Computed values

Calculations on BaCaTi$_2$O$_6$ (space group #38) (at T = 300 K) with r²SCAN yield a phonon thermal conductivity along the a axis of 6.4 W m⁻¹ K⁻¹, a κ$_L$ along b of 5.0 W m⁻¹ K⁻¹ and a c-axis lattice thermal conductivity of 4.2 W m⁻¹ K⁻¹.